Calculated properties

DFT (r2SCAN) run on BeSi2O5 (P2/c) finished: unit cell volume (Z = 4) = 371.2 Å³, volume per atom = 11.60 Å³
DFT (r2SCAN) run on H1 N2 W1 (P3m1, #156) finished: unit cell volume (Z = 1) = 39.88 Å³, volume per atom = 9.970 Å³